Computed values

At the HISS level, cubic Al₄PN₃ (Pm3̄m, cubic) shows a cell volume V of 81.14 Å³ and a number of atoms in the cell of 8.
According to r²SCAN, PdO2 (Pnnm) has a conventional cell volume of 62.70 Å³ and a number of formula units Z of 2.
According to r2SCAN+U, at 300 K with vibrations, orthorhombic Fe₄O₅ (Cmcm, orthorhombic) has a cell volume of 365.4 Å³ and a number of formula units Z of 4.
At the HSE level, tetragonal CdZnSi₂P₄ (I4̄, tetragonal) shows a unit-cell volume of 322.6 Å³ and a number of formula units Z of 2.
At the GGA-PBE level, monoclinic LiMnSn₂S₆ (C2/m, monoclinic) shows a conventional cell volume of 439.0 Å³ and a number of atoms in the cell of 20.
At the r²SCAN level, NiAs-type palladium antimonide shows a cell volume (4 atoms) of 82.52 Å³.
At the r²SCAN level, trigonal AsSeS (P3₁21, trigonal) shows a conventional cell volume of 541.4 Å³ and a number of atoms in the cell of 18.
According to GGA-PBEsol, hexagonal Sr₂GaSiC₆ (P6̄m2, hexagonal) has a cell volume V (10 atoms) of 148.7 Å³.
At the r2SCAN+rVV10 level, triclinic Cs₆SbTe₅O₁₁F₇ (P1̄, triclinic) shows a unit-cell volume (60 atoms) of 1282 Å³.
At the r2SCAN+U level, triclinic La₂MgMoO₆ (P1̄, triclinic) shows a volume of the unit cell of 126.8 Å³ and a number of formula units Z of 1.
At the r²SCAN level, Tb2Ni2Zn (Immm) shows a unit cell volume (10 atoms) of 181.6 Å³ and a volume per atom of 18.16 Å³.
At the MEAM (force field) level, monoclinic Fe₃Ni (P2/m, monoclinic) shows a cell volume V of 46.56 Å³ and a number of formula units Z of 1.
According to HSE, tetragonal Ca₂Zn₃S₅ (I4̄m2, tetragonal) has a unit cell volume (20 atoms) of 477.6 Å³ and a volume per atom of 23.88 Å³.
According to r²SCAN, YTiCo11 (Imm2) has a unit cell volume (26 atoms) of 322.9 Å³ and a volume per atom of 12.42 Å³.
At the MACE-MPA-0 (machine-learned potential) level, rhombohedral GaAlPAs (R3m, rhombohedral) shows a volume of the unit cell (hexagonal axes, 12 atoms) of 265.1 Å³ and a volume per atom of 22.09 Å³.
According to r²SCAN, Eu2IrGa3 (P63/mmc) has a unit-cell volume (Z = 2) of 237.8 Å³ and a volume per atom of 19.82 Å³.